DFT results

| crystal | space group | theory | result |
|---|---|---|---|
| magnesium silicide (Mg2Si) | Fm-3m | DFT-LDA | volume of the conventional unit cell (Z = 4) 245.3 Å³ |
| TiPtBe2 | Fm-3m | r2SCAN meta-GGA | volume of the conventional unit cell 185.6 Å³; number of atoms in the cell 16 |